Calculated properties

| Compound | Space group | Case | Method | Remark | Electron effective mass m* [m_e] |
|---|---|---|---|---|---|
| Ag2SnF7 | C2/c | - | DFT-r2SCAN | - | 7.40 |
| Ba2ZrGeO6 | Fm-3m | - | DFT-r2SCAN | - | 0.46 |
| MgV2O5 | #63 | external pressure of 6 GPa | DFT-PBEsol | doubtful | 2.12 |
| Cd4Se3Te | #8 | (100) in-plane biaxial strain of -1.2% | DFT-PBEsol | doubtful: the gap is so narrow that the bands may be inverted | 0.05 |